crystal	space group	functional	remark	result
amorphous Al0.9Nb0.1O1.6 on monolayer MoS2	-	dielectric-dependent PBE0	a learned potential made the glass; this method failed its lab check	calculated insulator band gap 6.923 eV
Cu6AgAu6	I4/mmm	r²SCAN, from the Fermi surface	-	mean free-carrier plasma frequency ω_pl 7.74 eV